Calculated properties

1. Cu1 Ga1 In1 K1 Te4 (I-4): DFT (PBEsol) unit cell volume (Z = 2) 511.5 Å³, volume per atom 31.97 Å³
2. As3 Mn4 Ru8 Sb1 (Pm-3m): MACE-MPA-0 (machine-learned potential) unit cell volume 226.4 Å³, number of formula units Z 1, volume per atom 14.15 Å³
3. Sc4 Te3 (R-3m): DFT (PBE) unit cell volume (hexagonal axes, 21 atoms) 550.5 Å³
4. Ag1 Au2 Co3 Pb2 (Amm2): DFT (PBEsol) unit cell volume 282.0 Å³, number of atoms in the cell 16
5. tetragonal BaO2 (I4/mmm): DFT (r2SCAN) unit cell volume (6 atoms) 99.54 Å³, volume per atom 16.59 Å³
6. Ba3 Ca1 O8 Rh2 (P-3m1): MACE-MPA-0 (machine-learned potential) unit cell volume 243.2 Å³, number of formula units Z 1
7. PbFCl-type zirconium oxide sulfide: DFT (LDA) unit cell volume 78.35 Å³, number of formula units Z 2
8. CaCo4In6 (I-42m): DFT (r2SCAN) unit cell volume 436.5 Å³, number of formula units Z 2
9. KLiHfF6 (P42/mmc): DFT (PBE) unit cell volume 284.2 Å³, number of atoms in the cell 18
10. Si2GeSn (P3m1): DFT (PBEsol) unit cell volume 95.65 Å³, number of formula units Z 1
11. NbO2 (C2/m): MACE-MPA-0 (machine-learned potential) unit cell volume (Z = 8) 337.0 Å³
12. C54-titanium disilicide: RPBE unit cell volume (Z = 8) 346.6 Å³
13. Cu4TeSeS6 (P1): PET-OMat-S (machine-learned potential) unit cell volume 239.4 Å³, number of formula units Z 1
14. Ni2 Si2 Ti1 (I4/mmm): HSEsol unit cell volume (10 atoms) 123.5 Å³
15. V2WMoSi4 (Pmm2): DFT (PBEsol) unit cell volume 109.8 Å³, number of formula units Z 1
16. Ag1 La1 O6 Ti2 (Fm-3m): DFT (r2SCAN) unit cell volume 468.4 Å³, number of atoms in the cell 40
17. InGaAlSb3 (Imm2): DFT (PBE) unit cell volume 386.4 Å³, number of formula units Z 2
18. Ir4 Pt1 Ti1 (F-43m): SCAN+rVV10 unit cell volume (24 atoms) 360.4 Å³
19. Hg4 S3 Te1 (Pm): vdW-DF3-opt2 unit cell volume 228.3 Å³, number of formula units Z 1
20. PtCu3 (P2/m): EAM (force field) (remark: doubtful: it relaxed to a cell whose proportions differ from the given one's by over 8%) unit cell volume (Z = 2) 96.54 Å³
21. Mo1 Se4 Zr1 (P2/m): rVV10 unit cell volume (6 atoms) 139.1 Å³
22. Ca2ZrSnN4 (P2/m): DFT (r2SCAN) unit cell volume (Z = 1) 105.9 Å³
23. B2 AgMg (Pm-3m): vdW-DF-C09 unit cell volume (Z = 1) 35.59 Å³
24. Pt6 Si2 Ti1 (P-6): rSCAN unit cell volume (Z = 1) 134.9 Å³